r2SCAN+U+rVV10 gives CrRuF8 (space group P-1) a volume of the conventional unit cell of 504.4 Å³ and a number of formula units Z of 4.